First-principles data

We ran r2SCAN on GdPd2P2 (I4/mmm) (remark: other calculations of this phase find no net moment) and found that its total spin moment per formula unit is 7.00 μB.
We ran optB86b-vdW on cesium hexafluoroosmate(V) (R-3m) (remark: other calculations of this phase find no net moment) and found that its total spin moment per formula unit is 3.00 μB.
When IrSb2 (Pa-3) is calculated with PBE, the total spin moment per formula unit is 0.00 μB.
We ran r2SCAN on Hf4CN3 (Cmmm) and found that its total spin moment per formula unit is 0.00 μB.
When Ni4Pd3Co (I4/mmm) is calculated with HISS, the total spin moment per formula unit is 6.23 μB.
When VCu2K2Te4 (C222) is calculated with r2SCAN+rVV10, the total spin moment per formula unit is 1.00 μB.
When Y6CAs2 (P2_1/c) is calculated with r2SCAN, the total spin moment per formula unit is 1.92 μB.
We ran r2SCAN on Pt2BaRa3 (R3m) and found that its total spin moment per formula unit is 0.00 μB.